First-principles data

Compound  Functional  Remark  Density [g cm⁻³]  Young's modulus E [GPa]  Average cation CN  Average bond length [Å]  Formation energy E_f [eV atom⁻¹]
amorphous indium tin gallium oxide (Sn/(In+Sn+Ga) = 0.31, Ga/(In+Sn+Ga) = 0.22)  r2SCAN+rVV10  a learned potential made the glass  6.554  119.043  5.535  2.082  -1.826